Calculated properties

When cubic NaMgF3 is calculated with r2SCAN + SOC, the spin-orbit split-off energy is 0.033 eV, the valence-band spin splitting Δv is 0.00 meV, the k-linear spin-splitting coefficient of the valence band is 0.00 eV Å, the conduction-band spin splitting Δc is 0.00 meV and the coefficient α of the linear-in-k spin splitting in the conduction band is 0.00 eV Å.

We ran LDA on monoclinic C10H10O2S2 (space group C2/c, no. 15) (biaxially strained by -0.75% in the (010) plane) and found that its calculated energy band gap is 3.59 eV.

When Ca2ZrTiO6 (space group P21/c) is calculated with r²SCAN, the shear elastic modulus is 100 GPa, the modulus of elasticity is 253 GPa, the Poisson's coefficient ν is 0.26, the density is 4.36 g/cm³, the inverse volume compressibility is 176 GPa and the universal anisotropy index A^U is 0.07.

When orthorhombic SiAs2O5 (space group Cmc21, no. 36) is calculated with HSE06, the calculated energy band gap is 5.63 eV.

We ran r2SCAN+rVV10 on the rock-salt TbAs(100)/rhombohedral AlF3(11-20) interface (remark: this method failed a lab check: work of separation) and found that its work of separation is 0.86 J/m^2.

We ran r2SCAN+rVV10 on orthorhombic Si3N (space group Cmmm, no. 65) and found that its E_form is 0.58 eV per atom.

When triclinic Mg6SO3Se2 (space group P1, no. 1) (at a pressure of 6 GPa) is calculated with r²SCAN (remark: without LO-TO splitting), the highest optical phonon frequency at Γ is 637 cm⁻¹.

We ran r2SCAN with HSE06 band edges on hydrogen in an interstitial position (H(i)) in hexagonal Ag2HfF6 (space group P-62m, no. 189) and found that its (+1/−1) CTL above the VBM is 3.33 eV.

When an orthorhombic CaMgSi(100) slab (space group Pnma, no. 62) (top layer Ca, then Mg) is calculated with r²SCAN, the surface energy per unit area is 0.91 J/m^2.

When orthorhombic Pd2PtCu (space group Cmmm, no. 65) is calculated with r²SCAN, the number of electrons in occupied 4d states per Pd atom is 9.3, the occupied Pd 4d band centre relative to EF is -2.76 eV, the number of electrons in occupied 5d states per Pt atom is 9.0, the occupied Pt 5d band centre relative to EF is -3.26 eV, the number of electrons in occupied 3d states per Cu atom is 9.8 and the occupied Cu 3d band centre relative to EF is -1.88 eV.

We ran r²SCAN on Ni3Ag2In (space group C2) (at 5 GPa) and found that its distance from nickel to the furthest atom in its first coordination sphere is 3.005 Å and its relative volume variation is -3.196 %.

When cubic Ag2Mg2F7 (space group Fd-3m, no. 227) is calculated with HSE06, the calculated energy band gap is 0.00 eV.